First-principles data

In3As2Sb [Immm, #71], under biaxial strain of +3% in the (001) plane by DFT (r2SCAN) → longest As–neighbour distance in the first coordination sphere 3.020 Å, strain along the (001) plane normal -2.773 %